With DFT (LDA), we obtain for monoclinic Sn<sub>3</sub>Zr<sub>2</sub>Se<sub>10</sub> in No. 12 a unit cell volume (Z = 2) of 740.0 Å³.
Calculations on orthorhombic MnCd<sub>2</sub>MgTe<sub>4</sub> in No. 25 with DFT-r2SCAN yield a unit cell volume (Z = 1) of 272.0 Å³.
Calculations on orthorhombic OsCo in No. 51 with DFT-r2SCAN yield a unit cell volume (Z = 2) of 49.08 Å³.
With DFT-r2SCAN, we obtain for tetragonal FeCeGe<sub>3</sub> in No. 107 a unit cell volume (10 atoms) of 185.6 Å³.
With DFT-PBEsol, we obtain for tetragonal ZrHfN<sub>2</sub> in No. 123 a unit cell volume of 46.25 Å³, a number of atoms in the cell of 4 and a volume per atom of 11.56 Å³.
Calculations on tetragonal NiUSb<sub>2</sub> in No. 129 with DFT-PBEsol (remark: not the ground state) yield a unit cell volume of 164.6 Å³ and a number of formula units Z of 2.
With r²SCAN+rVV10, we obtain for rhombohedral InPb<sub>2</sub>LiBr<sub>6</sub> in No. 146 a unit cell volume (hexagonal axes, 30 atoms) of 999.3 Å³.
With DFT (LDA), we obtain for cubic CaNaSb in No. 216 a unit cell volume (12 atoms) of 372.7 Å³ and a volume per atom of 31.06 Å³.